Crystal & Space group & Theory & Remark & Magnetic moment [μB per formula unit] \\
\hline
vanadium ditelluride & R3m, No. 160 & mBEEF & other calculations of this phase find no net moment & 1.00 \\
MgHgAsO$_4$ & P$\bar{1}$, No. 2 & r2SCAN+rVV10 & - & 0.00 \\
MnGa$_2$Te$_3$S & P1, No. 1 & r2SCAN+rVV10 & - & 0.00 \\
U$_2$Co$_2$In & P4/mbm, No. 127 & DFT (r2SCAN) & - & 3.17 \\